Simulation summary

Ti3Sc2Si4 (No. 14); r²SCAN; stiffness matrix element C11: 245 GPa; stiffness matrix element C12: 82.1 GPa; stiffness matrix element C13: 64.0 GPa; stiffness matrix element C22: 242 GPa; stiffness matrix element C23: 64.5 GPa; stiffness matrix element C33: 257 GPa
NH4In(C2O4)2·2H2O (No. 180); r2SCAN+rVV10; stiffness matrix element C11: 59.9 GPa; stiffness matrix element C12: 36.8 GPa; stiffness matrix element C13: 40.6 GPa; stiffness matrix element C33: 53.4 GPa; stiffness matrix element C44: 10.6 GPa
trititanium pentaoxide (Ti3O5) (No. 36); r2SCAN+U; stiffness matrix element C44: 73.8 GPa; stiffness matrix element C55: 70.9 GPa; stiffness matrix element C66: 30.6 GPa
C15H12BrN3O (No. 4); r2SCAN+rVV10; stiffness matrix element C46: 0.6 GPa